First-principles data

a-ZrO₂, vacancy on the Zr site by HSE06 (remark: this method failed its lab check; a learned potential made the glass) → standard deviation of the (-2/-3) charge transition level above the VBM across sites 0.22 eV, standard deviation of the (-3/-4) charge transition level above the VBM across sites 0.27 eV, standard deviation of the (-2/-4) charge transition level above the VBM across sites 0.23 eV